Computed values

Pb2Sn2SeTe3 [R3m]; rev-vdW-DF2; formation energy -0.40 eV/atom
trigonal AuPd2Te6 [P-31m]; HISS+SOC; electronic density of states near the Fermi level (within about 0.2 eV) 0.438 states/eV per atom
hexagonal Cu3K2Se3 [P6_3/mcm], (10-10) surface plane; r²SCAN+rVV10; surface energy γ 0.36 J/m²
r-BN [R3m], shear strain of +1.5% between the [1-100] and [11-20] directions; HSE06+BSE; EB of the lowest-lying direct exciton 0.854 eV; lowest dipole-allowed exciton energy 5.167 eV; index of refraction n at a wavelength of 589 nm accounting for electron-hole attraction 2.200; vs measured: unstrained BN (cubic, F-43m): refractive index 2.11 (at 500 nm, 298 K); unstrained BN (hexagonal, P63/mmc): exciton binding energy 130 meV